| crystal | space group | functional | remark | highest zone-center phonon frequency [cm-1] |
|---|---|---|---|---|
| RhW4 | R-3m, rhombohedral | GGA-PBEsol | without LO-TO splitting | 190 |